Computed values

Crystal & Space group & Functional & Result \\
\hline
monoclinic Rb$_2$Te$_2$Se$_3$ & C2/m & r2SCAN+rVV10 & ħω_p 3.12 eV; Fermi velocity v$_F$ (rms) 6.97 ×10⁵ m/s; electrical resistivity times electron MFP 43.9 ×10⁻¹⁶ Ω m²; minimum plasma frequency 0.37 eV; maximum plasma frequency 5.32 eV; product of resistivity and electron mean free path along the most favourable axis 16.1 ×10⁻¹⁶ Ω m² \\
tetragonal SrCa$_2$LaPd & P4/mmm & DFT-r2SCAN & ħω_p 2.60 eV; Fermi velocity v$_F$ (rms) 4.27 ×10⁵ m/s; electrical resistivity times electron MFP 31.6 ×10⁻¹⁶ Ω m²; minimum plasma frequency 2.30 eV; maximum plasma frequency 3.13 eV; product of resistivity and electron mean free path along the most favourable axis 21.8 ×10⁻¹⁶ Ω m² \\
Ca3Ni2Sn4 & C2/m & DFT-r2SCAN & ħω_p 3.26 eV; Fermi velocity v$_F$ (rms) 4.44 ×10⁵ m/s; electrical resistivity times electron MFP 22.8 ×10⁻¹⁶ Ω m²; minimum plasma frequency 1.94 eV; maximum plasma frequency 3.95 eV; product of resistivity and electron mean free path along the most favourable axis 14.6 ×10⁻¹⁶ Ω m² \\
triclinic TaSe$_4$At & P$\bar{1}$ & r2SCAN+rVV10 & ħω_p 1.20 eV; Fermi velocity v$_F$ (rms) 2.51 ×10⁵ m/s; electrical resistivity times electron MFP 101 ×10⁻¹⁶ Ω m²; minimum plasma frequency 0.54 eV; maximum plasma frequency 1.81 eV; product of resistivity and electron mean free path along the most favourable axis 53.7 ×10⁻¹⁶ Ω m² \\
tetragonal Ho$_5$Ir$_4$Si$_{10}$ & P4/mbm & DFT-r2SCAN & ħω_p 2.91 eV; Fermi velocity v$_F$ (rms) 4.04 ×10⁵ m/s; electrical resistivity times electron MFP 25.2 ×10⁻¹⁶ Ω m²; minimum plasma frequency 1.99 eV; maximum plasma frequency 4.18 eV; product of resistivity and electron mean free path along the most favourable axis 13.0 ×10⁻¹⁶ Ω m² \\
orthorhombic W$_3$PdB$_3$ & Cmcm & DFT-r2SCAN & ħω_p 4.20 eV; Fermi velocity v$_F$ (rms) 5.15 ×10⁵ m/s; electrical resistivity times electron MFP 15.4 ×10⁻¹⁶ Ω m²; minimum plasma frequency 4.12 eV; maximum plasma frequency 4.26 eV; product of resistivity and electron mean free path along the most favourable axis 14.2 ×10⁻¹⁶ Ω m² \\
hexagonal Ba$_2$Ag$_7$In$_{12}$ & P$\bar{6}$ & DFT-r2SCAN & ħω_p 3.69 eV; Fermi velocity v$_F$ (rms) 5.83 ×10⁵ m/s; electrical resistivity times electron MFP 22.3 ×10⁻¹⁶ Ω m²; minimum plasma frequency 3.27 eV; maximum plasma frequency 4.42 eV; product of resistivity and electron mean free path along the most favourable axis 15.9 ×10⁻¹⁶ Ω m² \\
cubic Y$_{12}$Fe$_6$Sn & Im$\bar{3}$ & DFT-r2SCAN & ħω_p 1.67 eV; Fermi velocity v$_F$ (rms) 1.71 ×10⁵ m/s; electrical resistivity times electron MFP 33.2 ×10⁻¹⁶ Ω m²; spin polarization of the current 27 % \\
monoclinic CuGeSe$_3$ & P2$_1$/m & r2SCAN+rVV10 & ħω_p 2.94 eV; Fermi velocity v$_F$ (rms) 5.44 ×10⁵ m/s; electrical resistivity times electron MFP 31.6 ×10⁻¹⁶ Ω m²; minimum plasma frequency 0.33 eV; maximum plasma frequency 4.07 eV; product of resistivity and electron mean free path along the most favourable axis 16.4 ×10⁻¹⁶ Ω m² \\
trigonal Sc$_3$PdCu$_8$ & P3m1 & DFT-r2SCAN & ħω_p 3.14 eV; Fermi velocity v$_F$ (rms) 2.91 ×10⁵ m/s; electrical resistivity times electron MFP 16.3 ×10⁻¹⁶ Ω m²; minimum plasma frequency 2.68 eV; maximum plasma frequency 3.35 eV; product of resistivity and electron mean free path along the most favourable axis 13.9 ×10⁻¹⁶ Ω m² \\
tetragonal Y$_2$RhCu & P4/mmm & DFT-r2SCAN & ħω_p 5.72 eV; Fermi velocity v$_F$ (rms) 6.60 ×10⁵ m/s; electrical resistivity times electron MFP 10.0 ×10⁻¹⁶ Ω m²; minimum plasma frequency 5.71 eV; maximum plasma frequency 5.76 eV; product of resistivity and electron mean free path along the most favourable axis 9.52 ×10⁻¹⁶ Ω m² \\
MgCr4S8 & R-3m & DFT-r2SCAN & ħω_p 1.33 eV; Fermi velocity v$_F$ (rms) 1.97 ×10⁵ m/s; electrical resistivity times electron MFP 58.4 ×10⁻¹⁶ Ω m²; minimum plasma frequency 1.08 eV; maximum plasma frequency 1.44 eV; product of resistivity and electron mean free path along the most favourable axis 50.6 ×10⁻¹⁶ Ω m² \\
tetragonal Hf$_5$Ga$_2$Sb & I4/mcm & DFT-r2SCAN & ħω_p 2.92 eV; Fermi velocity v$_F$ (rms) 2.78 ×10⁵ m/s; electrical resistivity times electron MFP 17.3 ×10⁻¹⁶ Ω m²; minimum plasma frequency 2.32 eV; maximum plasma frequency 3.18 eV; product of resistivity and electron mean free path along the most favourable axis 15.2 ×10⁻¹⁶ Ω m² \\
cubic Li$_3$Ni$_4$Ge$_4$ & I$\bar{4}$3m & DFT-r2SCAN & ħω_p 3.57 eV; Fermi velocity v$_F$ (rms) 4.67 ×10⁵ m/s; electrical resistivity times electron MFP 18.6 ×10⁻¹⁶ Ω m² \\
orthorhombic CaAgZn$_2$ & Cmcm & DFT-r2SCAN & ħω_p 5.30 eV; Fermi velocity v$_F$ (rms) 6.47 ×10⁵ m/s; electrical resistivity times electron MFP 12.6 ×10⁻¹⁶ Ω m²; minimum plasma frequency 4.34 eV; maximum plasma frequency 6.54 eV; product of resistivity and electron mean free path along the most favourable axis 8.98 ×10⁻¹⁶ Ω m² \\
tetragonal Fe$_6$GeSi & P4/mmm & DFT-r2SCAN & ħω_p 5.90 eV; Fermi velocity v$_F$ (rms) 4.62 ×10⁵ m/s; electrical resistivity times electron MFP 8.25 ×10⁻¹⁶ Ω m²; minimum plasma frequency 5.81 eV; maximum plasma frequency 5.94 eV; product of resistivity and electron mean free path along the most favourable axis 7.27 ×10⁻¹⁶ Ω m² \\
rhombohedral MnScSe$_3$ & R$\bar{3}$ & DFT-r2SCAN & ħω_p 1.73 eV; Fermi velocity v$_F$ (rms) 2.64 ×10⁵ m/s; electrical resistivity times electron MFP 47.4 ×10⁻¹⁶ Ω m²; minimum plasma frequency 1.59 eV; maximum plasma frequency 1.97 eV; product of resistivity and electron mean free path along the most favourable axis 38.6 ×10⁻¹⁶ Ω m² \\
Sc6SbP2S3 & C2/m & DFT-r2SCAN & ħω_p 3.59 eV; Fermi velocity v$_F$ (rms) 5.08 ×10⁵ m/s; electrical resistivity times electron MFP 20.3 ×10⁻¹⁶ Ω m²; minimum plasma frequency 2.78 eV; maximum plasma frequency 4.18 eV; product of resistivity and electron mean free path along the most favourable axis 15.6 ×10⁻¹⁶ Ω m² \\
tetragonal Mg$_{12}$ZnGa$_3$ & P4/mmm & DFT-r2SCAN & ħω_p 6.81 eV; Fermi velocity v$_F$ (rms) 9.90 ×10⁵ m/s; electrical resistivity times electron MFP 11.0 ×10⁻¹⁶ Ω m²; minimum plasma frequency 6.23 eV; maximum plasma frequency 7.09 eV; product of resistivity and electron mean free path along the most favourable axis 10.2 ×10⁻¹⁶ Ω m² \\
orthorhombic Ta$_{14}$WIr & Cmmm & DFT-r2SCAN & ħω_p 5.48 eV; Fermi velocity v$_F$ (rms) 4.77 ×10⁵ m/s; electrical resistivity times electron MFP 8.32 ×10⁻¹⁶ Ω m²; minimum plasma frequency 4.28 eV; maximum plasma frequency 6.72 eV; product of resistivity and electron mean free path along the most favourable axis 5.60 ×10⁻¹⁶ Ω m² \\
Au10ZnIn6 & C2/m & DFT-r2SCAN & ħω_p 5.37 eV; Fermi velocity v$_F$ (rms) 8.71 ×10⁵ m/s; electrical resistivity times electron MFP 15.9 ×10⁻¹⁶ Ω m²; minimum plasma frequency 4.61 eV; maximum plasma frequency 6.23 eV; product of resistivity and electron mean free path along the most favourable axis 12.3 ×10⁻¹⁶ Ω m² \\
Ba3Rh8B6 & Fmmm & DFT-r2SCAN & ħω_p 2.85 eV; Fermi velocity v$_F$ (rms) 4.16 ×10⁵ m/s; electrical resistivity times electron MFP 26.7 ×10⁻¹⁶ Ω m²; minimum plasma frequency 2.58 eV; maximum plasma frequency 3.11 eV; product of resistivity and electron mean free path along the most favourable axis 23.8 ×10⁻¹⁶ Ω m² \\
tetragonal MoNi$_4$Pt$_3$ & I4/mmm & DFT-r2SCAN & ħω_p 4.09 eV; Fermi velocity v$_F$ (rms) 2.97 ×10⁵ m/s; electrical resistivity times electron MFP 9.85 ×10⁻¹⁶ Ω m²; minimum plasma frequency 3.53 eV; maximum plasma frequency 4.35 eV; product of resistivity and electron mean free path along the most favourable axis 8.79 ×10⁻¹⁶ Ω m² \\
orthorhombic LaGd$_2$Mg$_3$Ir$_3$ & Amm2 & DFT-r2SCAN & ħω_p 2.42 eV; Fermi velocity v$_F$ (rms) 3.33 ×10⁵ m/s; electrical resistivity times electron MFP 32.2 ×10⁻¹⁶ Ω m²; minimum plasma frequency 2.06 eV; maximum plasma frequency 2.83 eV; product of resistivity and electron mean free path along the most favourable axis 25.5 ×10⁻¹⁶ Ω m² \\
orthorhombic Sc$_3$PtZn & Cmcm & DFT-r2SCAN & ħω_p 2.81 eV; Fermi velocity v$_F$ (rms) 3.02 ×10⁵ m/s; electrical resistivity times electron MFP 20.5 ×10⁻¹⁶ Ω m²; minimum plasma frequency 1.67 eV; maximum plasma frequency 3.32 eV; product of resistivity and electron mean free path along the most favourable axis 15.1 ×10⁻¹⁶ Ω m² \\
SrRhAl2 & Cmcm & DFT-r2SCAN & ħω_p 4.43 eV; Fermi velocity v$_F$ (rms) 5.97 ×10⁵ m/s; electrical resistivity times electron MFP 16.4 ×10⁻¹⁶ Ω m²; minimum plasma frequency 2.47 eV; maximum plasma frequency 5.26 eV; product of resistivity and electron mean free path along the most favourable axis 12.0 ×10⁻¹⁶ Ω m² \\
orthorhombic La$_3$Cu$_2$Au$_3$ & Cmcm & DFT-r2SCAN & ħω_p 2.95 eV; Fermi velocity v$_F$ (rms) 3.28 ×10⁵ m/s; electrical resistivity times electron MFP 20.0 ×10⁻¹⁶ Ω m²; minimum plasma frequency 2.41 eV; maximum plasma frequency 3.62 eV; product of resistivity and electron mean free path along the most favourable axis 14.1 ×10⁻¹⁶ Ω m² \\
tetragonal NbNi$_{15}$Ge$_4$ & P4/mmm & DFT-r2SCAN & ħω_p 1.90 eV; Fermi velocity v$_F$ (rms) 2.89 ×10⁵ m/s; electrical resistivity times electron MFP 40.6 ×10⁻¹⁶ Ω m²; minimum plasma frequency 1.24 eV; maximum plasma frequency 2.16 eV; product of resistivity and electron mean free path along the most favourable axis 30.9 ×10⁻¹⁶ Ω m² \\
hexagonal Y$_3$RuAl$_3$Ge$_2$ & P$\bar{6}$2m & DFT-r2SCAN & ħω_p 1.65 eV; Fermi velocity v$_F$ (rms) 2.80 ×10⁵ m/s; electrical resistivity times electron MFP 54.0 ×10⁻¹⁶ Ω m²; minimum plasma frequency 1.36 eV; maximum plasma frequency 2.12 eV; product of resistivity and electron mean free path along the most favourable axis 33.3 ×10⁻¹⁶ Ω m² \\
hexagonal ZnTi$_4$N$_2$S & P$\bar{6}$m2 & DFT-r2SCAN & ħω_p 2.81 eV; Fermi velocity v$_F$ (rms) 2.75 ×10⁵ m/s; electrical resistivity times electron MFP 18.6 ×10⁻¹⁶ Ω m²; minimum plasma frequency 2.31 eV; maximum plasma frequency 3.02 eV; product of resistivity and electron mean free path along the most favourable axis 15.6 ×10⁻¹⁶ Ω m² \\
tetragonal SrY$_2$Ir$_2$ & I4/mmm & DFT-r2SCAN & ħω_p 2.59 eV; Fermi velocity v$_F$ (rms) 4.46 ×10⁵ m/s; electrical resistivity times electron MFP 34.2 ×10⁻¹⁶ Ω m²; minimum plasma frequency 2.59 eV; maximum plasma frequency 2.61 eV; product of resistivity and electron mean free path along the most favourable axis 33.0 ×10⁻¹⁶ Ω m² \\
BaPt2O6 & P-31m & DFT-r2SCAN & ħω_p 0.50 eV; Fermi velocity v$_F$ (rms) 1.72 ×10⁵ m/s; electrical resistivity times electron MFP 380 ×10⁻¹⁶ Ω m²; minimum plasma frequency 0.03 eV; maximum plasma frequency 0.61 eV; product of resistivity and electron mean free path along the most favourable axis 254 ×10⁻¹⁶ Ω m² \\